Calculated properties

Cs₂S₂O₆ (caesium dithionate) [P6₃mc, #186], (112̄0) surface, outermost layer O, subsurface CsSO; DFT-r2SCAN; surface formation energy: 0.20 J m⁻²
InGaP₂ (100) (P4̄m2) [zincblende (110)] with a Bi₂O₂Se (103) (I4/mmm) overlayer; r2SCAN+rVV10; interface separation energy: 0.73 J m⁻²; shortest film–substrate distance: 1.63 Å; interfacial dipole shift: -0.98 eV
2D heterostructure PtSeTe/MoTeSe; HSE06 with r2SCAN's spin-orbit shift; calculated band gap E_g of MoTeSe: 1.59 eV; calculated band gap E_g of PtSeTe: 1.13 eV
Cu₂In₃IrMg₃ [P6̄2m, #189]; DFT-r2SCAN; volume per atom: 17.9 A^3/atom
SrCa3Te4 [Cmmm], interstitial Ca, in the growth that favours it most; r2SCAN+rVV10 with HSE06 band edges (remark: further charges may be stable); formation energy at the VBM for charge state +2: -0.84 eV; formation energy at the VBM for charge state +1: 1.30 eV; formation energy at the VBM for charge state 0: 3.57 eV
CuP₄Si₃ [Fmm2, #42]; DFT-r2SCAN; ⟨V_Bader⟩(Cu): 13.9 Å3; ⟨V_Bader⟩(Si): 9.8 Å3; ⟨V_Bader⟩(P): 25.0 Å3
AlBiPd₂ [P4/mmm, #123]; DFT-r2SCAN; n(Bi 6p) per atom summed over filled states: 3.1; Bi 6p-band center vs. E_F (occupied states): -3.68 eV
Al₅CuIrLa [Imm2, #44]; DFT-r2SCAN; plasma energy ħω_p: 4.47 eV; RMS Fermi velocity: 6.65 ×10⁵ m/s; figure of merit ρ_0λ: 17.2 ×10⁻¹⁶ Ω m²; lowest plasma frequency ω_p: 4.03 eV; largest principal plasma frequency: 4.84 eV; resistivity scaling figure of merit ρλ for the best axis: 13.5 ×10⁻¹⁶ Ω m²
AgCl₆MoNa [P3̄1c, #163]; r2SCAN+U; N_V (300 K): 2.3e+20 cm^-3; VB1–VB2 splitting in the spin channel of the VBM: 0.00 eV; separation of the valence-band edges of the two spin channels: 0.23 eV
GaMg₆Pd [I4/mmm, #139]; DFT-r2SCAN; absorption cross section per unit volume of a small sphere in water from 400 to 700 nm: 8.6 μm²/μm³; absorption cross section per unit volume of a small sphere in water from 700 to 1350 nm: 2.3 μm²/μm³
AgBa₄Sr [P2₁/m, #11]; DFT-r2SCAN (remark: elastically unstable); single-crystal elastic constant C46: 3.6 GPa
MnP-type palladium monosilicide [Pnma, #62], dilute B dopant on a Si site; DFT-r2SCAN; enthalpy of solution at saturation: 1.69 eV; solute misfit volume: -7.1 Å³ per solute atom
IrRh₂Ta₃ [P4/mmm, #123]; DFT-r2SCAN; heat of formation: -0.55 eV per atom
m-zirconium(IV) oxide, complex of a N dopant on an O site and a Nb dopant on a Zr site; DFT-HSE06 (remark: N_O–Nb_Zr(+5) may not be converged); (3+/5+) CTL above the VBM: 1.36 eV; (3+/5+) CTL below the CBM: 3.85 eV
Am₂LiO₃ [Immm, #71]; DFT-HSE06; calculated bandgap E_g for a single spin orientation: 4.54 eV
Bi₂Zr₂O₇ (bismuth zirconate) [P2₁, #4]; DFT-r2SCAN; n(Bi 6s) per atom summed over filled states: 1.8; centre of gravity of the occupied Bi 6s states with respect to the top of the valence band: -7.95 eV; n(Bi 6p) per atom summed over filled states: 1.3; centre of gravity of the occupied Bi 6p states with respect to the top of the valence band: -3.51 eV; n(Zr 4d) per atom summed over filled states: 1.7; centre of gravity of the occupied Zr 4d states with respect to the top of the valence band: -3.24 eV